{"formula": "GdMnSbO6", "sg": "P312", "case": "Mössbauer signal from 155Gd nuclei", "xc": "r2SCAN", "Gd Mössbauer isomer shift with respect to a source in SmPd3 [mm/s]": 0.54, "Gd quadrupole coupling constant [mm/s]": -4.05, "Gd-site Vzz [×10²¹ V/m²]": -9.21, "EFG asymmetry (Gd)": 0.01}